Task: estimate the r²SCAN result for LaMgRh2 [P4/mmm, #123].
Answer: E_above_hull 58 meV per atom, cohesive energy E_c 4.71 eV atom⁻¹, N(E_F) 0.31 per eV per atom, Sommerfeld parameter γ from the bare DOS at E_F 2.92 mJ/(mol K²) and density 8.20 g/cm³